Q: What does r²SCAN with HSE06's shift give for In-Si-Ga-O glass (cation ratio In:Si:Ga = 74:20:6) (remark: a learned potential made the glass)?
A: The refractive index at 633 nm is 1.960.

Task: estimate the r²SCAN with HSE06's shift result for SiB0.13N0.319 glass (ρ = 2.233 g/cm³) (remark: a learned potential made the glass; this method failed a lab check: refractive index).
Answer: refractive index at 633 nm 3.554